Simulation summary

| compound | theory | remark | Δt (thickness added to the stack) [angstrom] | formation energy per cation from the crystalline oxide [eV] |
|---|---|---|---|---|
| amorphous SiO2/largely crystalline HfO2 with an oxide layer of 50% Po and 50% Y, at 3.6×10¹⁴ cations/cm² | DFT-r2SCAN | a learned potential made the glass; this method failed its lab check | 1.444 | -0.100 |
| stack with a mixed oxide of lutetium (75%) and zirconium (25%) between amorphous SiO₂ and amorphous HfO₂ | DFT-r2SCAN | a learned potential made the glass | 2.54 | 0.210 |